When TiV6Mo2 (space group C2/m) is calculated with r²SCAN, the elastic constant (C46) is -8.4 GPa. We ran r²SCAN on HfZr2Al4C6 (space group R-3m) and found that its elastic constant (C11) is 407 GPa, its elastic constant (C12) is 124 GPa, its elastic constant (C13) is 85.5 GPa, its elastic constant (C33) is 407 GPa, its elastic constant (C44) is 141 GPa and its elastic constant (C14) is -6.0 GPa. We ran r²SCAN on Ca2Ir3PdGe4 (space group P-4m2) and found that its elastic constant (C11) is 161 GPa, its elastic constant (C12) is 105 GPa, its elastic constant (C13) is 130 GPa, its elastic constant (C33) is 185 GPa, its elastic constant (C44) is 41.9 GPa and its elastic constant (C66) is 27.9 GPa. We ran r²SCAN on ZrPd (space group Cmcm) and found that its elastic constant (C11) is 169 GPa, its elastic constant (C12) is 102 GPa, its elastic constant (C13) is 138 GPa, its elastic constant (C22) is 228 GPa, its elastic constant (C23) is 125 GPa and its elastic constant (C33) is 219 GPa.